Computed values

According to r2SCAN meta-GGA, Al2PAs (space group R-3m) has an orientationally averaged effective hole mass (harmonic average) of 0.199 m_e, a VRH shear modulus G of 44.42 GPa, a Young's modulus (Voigt–Reuss–Hill average) of 111.2 GPa, an elastic stiffness coefficient c11 of 139.9 GPa and an elastic stiffness coefficient c12 of 45.46 GPa.

According to r²SCAN+rVV10, Rb3TaTe4 (space group #217) (biaxially strained by +3.6% in the (001) plane, cell otherwise fixed) has an orientationally averaged effective hole mass (harmonic average) of 0.949 m_e.

At the AM05 level, Pb2ZnSSe2 (space group #36) shows an orientationally averaged effective hole mass (harmonic average) of 0.438 m_e.

According to r2SCAN meta-GGA, Ra2LaFeO6 (space group Fm-3m) (remark: not the ground state; doubtful) has an orientationally averaged effective hole mass (harmonic average) of 1.963 m_e.